Computed values

NaPTeO<sub>5</sub> (P-1, no. 2), holes by r2SCAN + SOC -> Seebeck coefficient at 900 K (doping 1e+18 per cm³) 762 μV/K, Seebeck coefficient at 900 K (doping 1e+19 per cm³) 564 μV/K, Seebeck coefficient at 900 K (doping 1e+20 per cm³) 366 μV/K, Seebeck coefficient at 900 K (doping 1e+21 per cm³) 169 μV/K
RbNaPoCl6 (P312) by r2SCAN+rVV10 -> calculated least direct gap 4.05 eV, calculated band gap with spin-orbit coupling 2.73 eV
Fr<sub>3</sub>SiSe<sub>3</sub> (C2/m, no. 12) by r2SCAN+rVV10 -> field gradient Vzz (Si) -2.19 ×10²¹ V/m², field gradient's asymmetry (Si) 0.03
Hf<sub>3</sub>ZrAs<sub>4</sub> (P3m1, no. 156) by DFT (r2SCAN) -> states at Fermi level with spin-orbit coupling 0.29 per eV per atom
BiInSe<sub>3</sub> (Cmc2<sub>1</sub>, no. 36) by r2SCAN+rVV10 and r2SCAN -> strongest Raman line 203 cm-1, strongest Raman line percent of area 21, strongest Raman line efficiency 9400 ×10⁻⁹ per cm per sr, total Raman efficiency 44000 ×10⁻⁹ per cm per sr, mean electronic permittivity 10.30
Lu<sub>3</sub>AlO<sub>6</sub> (Cmc2<sub>1</sub>, no. 36), self-trapped electron by DFT (r2SCAN) -> trapping energy 0.30 eV, level below conduction band 1.81 eV, distortion energy 1.51 eV, hopping barrier 0.30 eV
In<sub>2</sub>SnSe<sub>5</sub> (P1, no. 1) by r2SCAN and r2SCAN+rVV10 (remark: signs depend on the cell's orientation) -> electrons' part of the Pockels coefficient (r22) 3.34 pm/V, electrons' part of the Pockels coefficient (r13) 3.13 pm/V, electrons' part of the Pockels coefficient (r51) 3.07 pm/V, electrons' part of the Pockels coefficient (r32) -2.63 pm/V, electrons' part of the Pockels coefficient (r31) -3.27 pm/V, electrons' part of the Pockels coefficient (r43) -3.09 pm/V
CaPt<sub>2</sub>Al (P4/mmm, no. 123) by SevenNet-l3i5 (machine-learned potential) -> elastic constant C44 45.70 GPa, Poisson's ratio (Hill average) 0.412, longitudinal speed of sound in a polycrystal 3.732 km/s, transverse speed of sound in a polycrystal 1.442 km/s, elastic Debye temperature 187.2 K
Sr2SiF8 (C2/m), +3% uniaxial strain along [001], other dimensions held by SevenNet-l3i5 (machine-learned potential) (remark: without LO-TO splitting) -> top optical phonon 776 cm⁻¹
Ruddlesden-Popper Ba<sub>2</sub>ZrS<sub>4</sub> by r2SCAN+rVV10 -> electron density of states mass 0.95 m_e, effective density of conduction states at 300 K 2.3e+19 per cm³, distance to the next conduction band 0.92 eV, hole mass 1.0 m_e, hole density of states mass 2.2 m_e, effective density of valence states at 300 K 7.9e+19 per cm³
Tl<sub>2</sub>MnTe<sub>2</sub> (R-3m, no. 166) by HSE06+D3 -> density 8.12 g/cm³, energy above competing phases 56 meV/atom
CaB2C2 (I4/mcm) by hybrid DFT (HSE06) -> calculated least direct gap 1.68 eV
NaLi<sub>3</sub>SiO<sub>4</sub> (I4<sub>1</sub>/a, no. 88), point defect V<sub>Si</sub>, Δμ at the growth limit of lowest defect ΔH<sub>f</sub> by r2SCAN with HSE06 band edges (remark: further charges may be stable) -> formation energy with Fermi level at valence band top (charge -3) 14.14 eV, formation energy with Fermi level at valence band top (charge -4) 18.68 eV
InTaO<sub>4</sub>(010) on ferroelectric orthorhombic HfO<sub>2</sub>(100) by r2SCAN+rVV10 -> work of separation 2.67 J/m², shortest distance across 2.14 Å, interface dipole -0.81 eV
La<sub>2</sub>MnZrS<sub>6</sub> (P2<sub>1</sub>/c, no. 14) by DFT (r2SCAN) -> electrons per atom (filled shells, La 5d) 1.7, electrons per atom (filled shells, La 4f) 0.2, band centre from the valence band top (filled shells, La 4f) -1.92 eV, electrons per atom (filled shells, Mn 3d) 5.3, band centre from the valence band top (filled shells, Mn 3d) -2.72 eV, electrons per atom (filled shells, Zr 4d) 2.6
Y<sub>3</sub>AuGe<sub>3</sub> (C2/m, no. 12) by DFT (r2SCAN) -> elastic constant (C46) 2.6 GPa
In<sub>2</sub>Bi<sub>3</sub>Sb (P-6m2, no. 187), -1.5% [0001] uniaxial strain by DFT (PBEsol) -> calculated band gap 0.0 eV
BaZnSi<sub>3</sub>O<sub>8</sub> (P-1, no. 2), electrons by r2SCAN + SOC -> Seebeck coefficient at 600 K (doping 1e+18 per cm³) -489 μV/K, Seebeck coefficient at 600 K (doping 1e+19 per cm³) -293 μV/K, Seebeck coefficient at 600 K (doping 1e+20 per cm³) -120 μV/K
Ti<sub>2</sub>VPt<sub>5</sub> (Ibam, no. 72) by DFT (r2SCAN) -> states at the Fermi level per eV per atom of its element (Ti 3d) 0.70, states at the Fermi level per eV per atom of its element (V 3d) 1.65, states at the Fermi level per eV per atom of its element (Pt 5d) 0.28
FeNi<sub>5</sub>Zn<sub>2</sub> (I4/mmm, no. 139) by DFT (r2SCAN) -> field gradient Vzz (Fe) -1.18 ×10²¹ V/m², field gradient's asymmetry (Fe) 0.00, field gradient Vzz (Zn) -1.79 ×10²¹ V/m², field gradient's asymmetry (Zn) 0.00, quadrupole coupling size (Zn) 5.29 MHz, highest NQR line (Zn) 1.59 MHz
CuAuAl<sub>2</sub>Se<sub>4</sub> (I-42m, no. 121) by DFT (r2SCAN) -> rms displacement along one axis at 0 K (Cu) 0.057 Å, rms displacement along one axis at 0 K (Au) 0.063 Å, rms displacement along one axis at 0 K (Al) 0.054 Å, rms displacement along one axis at 0 K (Se) 0.045 Å
C3H6MnN4O4 (Pca21), (010) surface, ending in N over N and N, from the bulk band edges by r2SCAN+rVV10 -> surface electron affinity 3.4 eV
Ag<sub>3</sub>ZnF<sub>6</sub> (P2<sub>1</sub>/c, no. 14) by DFT (r2SCAN) -> bulk modulus 73 GPa
Rb<sub>3</sub>Pu<sub>2</sub>HfS<sub>6</sub> (C2/m, no. 12) by r2SCAN+rVV10 -> site moments (Pu) 4.94 μB, site moments (Hf) 0.12 μB
PtCu<sub>5</sub>Zn<sub>6</sub> (Immm, no. 71) by DFT (r2SCAN) -> states at the Fermi level per eV per atom of its element (Pt 5d) 0.22, states at the Fermi level per eV per atom of its element (Cu 3d) 0.076, states at the Fermi level per eV per atom of its element (Zn 3d) 0.007
bixbyite indium(III) oxide, W<sub>In</sub>-Hf<sub>In</sub> complex by hybrid DFT (HSE06) (remark: Hf_In–W_In(+4) may not be converged) -> transition level above valence band (+4/+3) 2.18 eV, transition level below conduction band (+4/+3) 0.42 eV
RbZn<sub>4</sub>As<sub>3</sub> (P4/mmm, no. 123) by r2SCAN shifted to the HSE06 gap -> calculated onset above band gap 1.04 eV, onset of direct absorption at 10 per μm 2.78 eV, direct absorption at 589 nm 4.3 per μm, efficiency of an ideal solar cell 0.5 μm thick by direct absorption 11.2 %
La(001) on a Sn-terminated SrSnO<sub>3</sub>(010) substrate by r2SCAN+rVV10 (remark: the interface didn't stay intact) -> spacing -1.09 Å
Ba<sub>4</sub>TiSb<sub>4</sub> (P4<sub>2</sub>/nmc, no. 137), point defect Sb<sub>i</sub> by r2SCAN+rVV10 with HSE06 band edges (remark: further charges may be stable) -> transition level above valence band (+3/+2) 0.06 eV, transition level below conduction band (+3/+2) 1.02 eV, transition level above valence band (+2/+1) 0.08 eV, transition level below conduction band (+2/+1) 1.01 eV, transition level above valence band (+1/0) 0.54 eV, transition level below conduction band (+1/0) 0.55 eV
Rh<sub>4</sub>Pt<sub>3</sub> (Imm2, no. 44) by DFT (r2SCAN) -> shear modulus 121 GPa, Young's modulus 315 GPa, Poisson ratio 0.31, density 16.4 g/cm³, hydrostatic bulk modulus 271 GPa, universal anisotropy index 0.26
BaSr<sub>2</sub>Bi<sub>2</sub> (P-3m1, no. 164) by r2SCAN+rVV10 -> mean phonon frequency (Ba) 68 cm-1, mean phonon frequency (Sr) 101 cm-1, mean phonon frequency (Bi) 64 cm-1
Rb<sub>2</sub>FeSbF<sub>6</sub> (I4/mmm, no. 139) by r2SCAN+U -> largest spin moment within a sphere 3.38 μB